Calculated properties

r2SCAN predicts that a dilute As impurity in tetragonal Nb₃Si (remark: it replaces Si) has a ΔH_soln (at solute saturation) of -0.17 eV and a volume change ΔV of 1.4 Å³ per solute atom.
r2SCAN gives SrLu₂O₄ (space group Pnma) a r2SCAN full-QHA average linear CTE at 300 K of 9.8 ppm/K and a fraction of the positive contribution to thermal expansion canceled by modes with negative Grüneisen parameters at 300 K (r2SCAN) of 0.00 %.
r2SCAN gives MgPd₈Zn₂ (space group C2/m) an unscreened intraband plasma energy of 3.81 eV, a smallest principal value of unscreened ħω_p of 3.31 eV, a plasmonic FOM (−Re ε/Im ε) at 633 nm of 0.42, an αs (opaque sample) of 36 %, a visible light transmittance of a 10 nm film of 24 % and a width of the hyperbolic region of 0.00 eV.
r2SCAN+rVV10 predicts that Bi2Ge2S5 (space group P-3m1) has a magnetization M of 0.00 μ_B/atom.
r2SCAN+rVV10 gives a rhombohedral Sr₂NI(0001)/tetragonal Ca₄As₂O(101) stack a separation work of 0.38 J/m2, a minimum interfacial distance of 3.26 Å and an interface dipole Δ of 0.41 eV.
r2SCAN gives V₆FeNi (space group Pm3̄) a K0 of 199 GPa.
HSE06 predicts that CdTe (space group P6₄22) has a theoretical bandgap energy of 0.92 eV. Experiment gives CdTe (F-43m) a band gap of 1.56 eV (bulk).
LDA+U gives CuNiO₂ (space group C2/m) (spins 120° spiral) a magnetization M of 0.00 μ_B/atom.
r2SCAN+SOC predicts that p-type transport in Mg₂B₂O₅ (space group P1̄) (remark: The holes are so heavy that they may hop rather than move in bands, which the calculation assumes) has a maximum S²σ/τ at 300 K of 12 ×10¹⁰ W/(m K² s), a maximum S²σ/τ at 600 K of 11 ×10¹⁰ W/(m K² s) and a maximum S²σ/τ at 900 K of 11 ×10¹⁰ W/(m K² s).
r2SCAN gives NbAl (space group Cmmm) a lowest antisite pair formation energy of 0.99 eV.
r2SCAN gives SrPdIn (space group Pnma) (remark: metallic, and in good metals electrons carry most of the heat) an electron thermal conductivity ke at 300 K (WF law) of 29 W/m-K, a K/G of 2.48, a longitudinal elastic wave velocity (vl) of 3.60 km/s, a S-wave velocity VS of 1.84 km/s, an average speed of sound of 2.06 km/s, a Debye temp. of 210 K and an amorphous limit of the lattice thermal conductivity of 0.48 W/m-K.
rVV10 predicts that a free-standing 2D crystal of In₈Te₂Se₃S₃ (space group Cm) (2 layers) has an energy of cleavage of 0.34 J/m2.
r2SCAN predicts that RuCuZnAl (space group Pmmm) has a volume-normalised absorption cross-section of a small spherical particle in water over 400–700 nm of 19 μm²/μm³ and a volume-normalised absorption cross-section of a small spherical particle in water over 700–1350 nm of 6.8 μm²/μm³.
vdW-DF-C09 predicts that MgHgZn₂Se₂S₂ (space group Cm) has a me* of 0.11 mₑ.
r2SCAN predicts that ScCrFe (space group C2/m) has an average volume of scandium atoms by Bader partitioning of 11.7 Å3, an average volume of chromium atoms by Bader partitioning of 17.0 Å3 and an average volume of iron atoms by Bader partitioning of 18.8 Å3.
HSE06+SOC predicts that electron transport in SbAsO₄ (space group P2₁/m) has a S at carrier concentration 1e+18 cm⁻³ and T = 900 K of -767 uV/K, a S at carrier concentration 1e+19 cm⁻³ and T = 900 K of -569 uV/K, a S at carrier concentration 1e+20 cm⁻³ and T = 900 K of -372 uV/K and a S at carrier concentration 1e+21 cm⁻³ and T = 900 K of -185 uV/K.
r2SCAN predicts that CaYMnZrO₆ (space group Cc) has an energy by which the lowest altermagnetic ordering is favored over its best non-AM competitor of -70.9 meV per magnetic atom.
r2SCAN gives AuIn₄ (space group Ccce) a Bader partial charge averaged over Au sites of -1.09 e and a Bader partial charge averaged over In sites of 0.27 e.
r2SCAN predicts that NaIr(SO₄)₂ (space group C2/m) has a volume per atom of 12.2 Å³/atom.
r2SCAN+rVV10 predicts that TlCdIBr₂ (space group P2₁/m) has a me* at 16° from the ab-plane normal of 0.35 mₑ, an electron effective mass along b of 0.69 mₑ and an electron effective mass at 16° from the a axis of 0.78 mₑ.
mBEEF predicts that CsSbCl₆ (space group R3̄) has a me* of 1.28 mₑ.
r2SCAN predicts that Ba₃Fe₂IrO₉ (space group P6₃mc) has a mean Ir spin moment together with the spin it induces in its surroundings of 2.82 μ_B.
HSE06 predicts that GdF₃ (space group P6₃/mmc) has a theoretical bandgap energy of 9.33 eV. In experiments on GdF3 (Pnma), the band gap is 11.0 eV (film).
HSE06 predicts that the (011) facet of SbO(AsO₄) (space group P2₁2₁2₁) (top layer O, then O, As and O, from the bulk band edges) has a surface ionization potential (IP) of 9.78 eV.